Calculated properties

r2SCAN+U predicts that CaTi$_3$(BO$_3$)$_4$ (C2, #5) has a Curie–Weiss temperature of -2.7 K. r2SCAN predicts that Co$_2$AlB$_2$ (Cmmm, #65) has a Curie–Weiss temperature of 91 K. r2SCAN+rVV10 gives C$_{32}$H$_{28}$Co$_3$N$_6$O$_{10}$ (P$\bar{1}$, #2) a Curie–Weiss temperature of -27 K. r2SCAN gives Ti6IrBi2 (P-62m) (remark: With all its spins parallel, the crystal lies 23 meV per spin above this order in r2SCAN, which is far less than in the model. So its spins don't follow the model, and none of these values can be relied on) a Curie–Weiss temperature of -387 K. r2SCAN+U+rVV10 gives VF$_3$·2H$_2$O (P2$_1$/c, #14) a Curie–Weiss temperature of -13 K. r2SCAN gives MnPt$_2$O$_6$ (P$\bar{3}$1m, #162) a Curie–Weiss temperature of -119 K. r2SCAN+U predicts that Li$_2$TlCrF$_8$ (Cmmm, #65) has a Curie–Weiss temperature of -0.82 K. r2SCAN+U+rVV10 gives Tl3Cd2MnCl9 (P-3m1) a Curie–Weiss temperature of -29 K.